DFT results

According to PBEsol, tetragonal Mo2PtNi (space group I4/mmm) has a (ρλ)_avg over directions of 7.454 10⁻¹⁶ Ω m², a basal-plane ρλ of 7.229 10⁻¹⁶ Ω m², a ρ0 × λ (∥ c) of 7.949 10⁻¹⁶ Ω m² and a Poisson's ratio (Hill) of 0.318.